First-principles data

Calculations on Cs2TlSbCl6 (space group Fm-3m) with HSE06, on r2SCAN+rVV10's cells yield a HSE06 gap's slope with pressure of -307.2 meV per GPa.